r²SCAN+rVV10 gives KPdPSe4 (I4/mcm) an average electron effective mass of 0.52 m_0.
r²SCAN+U gives Mn2FeNbO6 (R3) an average electron effective mass of 32.00 m_0.
rev-vdW-DF2 gives Au2In2S3Se (C2) an average electron effective mass of 0.44 m_0.
r²SCAN predicts that Na2Cu3Ge4O12 (P-1) has an average electron effective mass of 3.30 m_0.
r²SCAN gives K2Ca6Si4O15 (P2/c) an average electron effective mass of 0.49 m_0.
MVS gives coesite (SiO2) (C2/c) (+2% biaxial strain in the (100) plane) an average electron effective mass of 0.48 m_0. Experiment gives SiO2 (amorphous) an electron mass of 0.5 m_e (film, tunnelling effective mass, thermally grown thin oxide, Fowler-Nordheim tunnelling).
r²SCAN+rVV10 gives CsLaTeCl2 (Cmcm) an average electron effective mass of 0.44 m_0.
r²SCAN+rVV10 gives ZnIBr2 (P1) an average electron effective mass of 4.70 m_0.
r²SCAN+rVV10 predicts that K4Au2BiSb (Amm2) has an average electron effective mass of 0.35 m_0.
PBEsol predicts that Rb2GeSb2 (Ibam) (remark: doubtful) has an average electron effective mass of 0.99 m_0.
r²SCAN+rVV10 predicts that Ba3In2Sb4 (Pnnm) has an average electron effective mass of 0.13 m_0.
r²SCAN predicts that BaSrCdMoO6 (F-43m) has an average electron effective mass of 2.00 m_0.
r²SCAN+U predicts that Na4Mn2O5 (Fddd) has an average electron effective mass of 2.30 m_0.
r²SCAN predicts that K2NaP (P6_3/mmc) has an average electron effective mass of 0.18 m_0.
r²SCAN+rVV10 predicts that CsBaSb (P6_3/mmc) has an average electron effective mass of 0.31 m_0.
r²SCAN gives KTP-type KSnO(PO4) an average electron effective mass of 0.48 m_0.
SCAN+rVV10 predicts that ScGa3C3 (P6_3/mmc) has an average electron effective mass of 0.48 m_0.
HSE06 predicts that Mg4ZnCdO6 (C2) (+1% uniaxial strain along [010]) has an average electron effective mass of 0.30 m_0.
r²SCAN+U predicts that SrCaMn(PO4)2 (P-1) has an average electron effective mass of 0.56 m_0.
HSE06 gives LuCuSnS3 (P21/m) an average electron effective mass of 0.49 m_0.
r²SCAN predicts that Na3Er3ZrS8 (R-3m) has an average electron effective mass of 0.85 m_0.
HSE06 predicts that ordered Sr1.5Ca0.5SnO4 (Pm) has an average electron effective mass of 0.37 m_0.
r²SCAN+U predicts that Cr2W3O12 (R-3) has an average electron effective mass of 18.00 m_0.
r²SCAN gives CsP2IO8 (C2/m) an average electron effective mass of 1.10 m_0.